Calculated properties

Compound & Space group & System & Method & Remark & Result & observed \\
\hline
Cs$_{2}$RbErO$_{3}$ & No. 12 & - & r2SCAN+rVV10 & - & atomic volume 24.9 Å3/atom & - \\
PbAs & P-3m1 & - & optPBE-vdW & - & atomic volume 31.7 Å3/atom & - \\
NaBa$_{2}$O & No. 67 & (0 0 1) facet & r²SCAN & on (001), N next to Ba, H to Ba and Na & kinetic barrier to dissociation of surface-bound NH$_{3}$ with the r2SCAN meta-GGA 1.14 eV; NH$_{3}$ dissociation barrier starting from the gas-phase molecule at the r2SCAN level 0.59 eV; r2SCAN saddle-point energy for NH$_{3}$ dissociation 0.591 eV & - \\
CaNiPN & P4/nmm & - & r²SCAN & - & bulk modulus K 131 GPa & - \\
tetragonal silver indium diselenide & - & +2.4% uniaxial deformation along [001] & PBEsol & - & optical reflectivity at a wavelength of 589 nm 32.13 %; refractive index at 589 nm 2.976; extinction coefficient k at 589 nm 1.316; refractive index at 193 nm 1.679; extinction coefficient k at 193 nm 1.936 & unstrained AgInSe2 (chalcopyrite, I-42d): refractive index 2.62 (at 10600 nm) \\
NaCaLa$_{2}$Rh$_{4}$O$_{12}$ & No. 6 & - & r²SCAN & - & mass density 6.66 g cm⁻³; energy relative to the most stable decomposition products 36 meV atom⁻¹; atomisation energy per atom 5.29 eV/atom; density of states at the Fermi energy 0.27 per eV per atom & - \\
KGaUCl6 & P-31c & - & r2SCAN+U & - & mean K Bader volume 22.8 Å^3; mean Ga Bader volume 24.4 Å^3; mean U Bader volume 19.1 Å^3; mean Cl Bader volume 36.6 Å^3 & - \\
MgZn$_{3}$SeTe$_{3}$ & No. 25 & - & PBEsol & - & atomic volume 27.6 Å3/atom & - \\